DFT results

r2SCAN+U gives the sodium cerium titanium oxide NaCeTi$_2$O$_6$ [Pmn2$_1$, no. 31] a nearest-neighbour Ti–O distance of 1.93 angstrom, a nearest-neighbour Na–O distance of 2.38 angstrom and a nearest-neighbour Ce–O distance of 2.39 angstrom.
ωB97X predicts that LiInSn2O6 [R3] has a computed E$_g$ (direct) of 8.269 eV.
GAM predicts that Nb$_2$Co$_2$In intermetallic [P4/mbm, no. 127] (+3% uniaxial strain along [100]) has a density of states within about 0.2 eV of the Fermi energy of 0.830 states/eV per atom, an elastic strain energy of 7.576 meV/atom and a uniaxial normal stress (compression negative) of 5.254 GPa.
r²SCAN predicts that MgF2 [I-42d] has a formation enthalpy of -3.59 eV per atom. In the lab, MgF2 (P42/mnm) shows a formation enthalpy of -263.5 kcal/mol (single crystal, 298 K).
HSE06 predicts that Ra2P2S6 [P31m] has a computed energy band gap of 3.19 eV.
r2SCAN+rVV10 gives the cesium rubidium ruthenium chloride Cs$_2$RbRuCl$_6$ [Fm$\bar{3}$m, no. 225] a formation enthalpy of -1.76 eV per atom.
r2SCAN+U predicts that Fr2RbFeF6 [Fm-3m] has an E$_{hull}$ of 0.0 meV/atom, a crystal density of 5.77 g/cm3 and a formation energy E$_f$ calculated with spin–orbit coupling (SOC) of -2.921 eV per atom.
r²SCAN predicts that the palladium platinum aluminum germanide Pd$_3$PtAl$_3$Ge [R3, no. 146] has a PDOS(E$_F$) of palladium 4d orbitals per eV per atom of Pd of 0.14, a PDOS(E$_F$) of platinum 5d orbitals per eV per atom of Pt of 0.18, a PDOS(E$_F$) of aluminum 3p orbitals per eV per atom of Al of 0.19, a PDOS(E$_F$) of germanium 4s orbitals per eV per atom of Ge of 0.063 and a PDOS(E$_F$) of germanium 4p orbitals per eV per atom of Ge of 0.21.
HSE06 + spin-orbit coupling predicts that Al0.375Ga0.625N/In0.125Ga0.875N on Al0.0625Ga0.9375N(0001) (remark: this method failed a lab check: barrier for holes) has a valence band offset of the first layer with respect to the second layer of -0.405 eV.
HSE06 gives Mn2Ti3Sb(PO4)6 [R3] a computed energy band gap of 1.91 eV.
r²SCAN gives Ti2CrAu [P4/mmm] a formation enthalpy of -0.22 eV per atom.
r2SCAN, with faces that a learned potential relaxed and DFT didn't predicts that the lanthanum nickel oxide LaNiO$_3$ [Pbcm, no. 57] has an E$_{form}$ of a 5 nm particle from MLFF-relaxed slabs not re-relaxed in DFT of -2.236 eV per atom.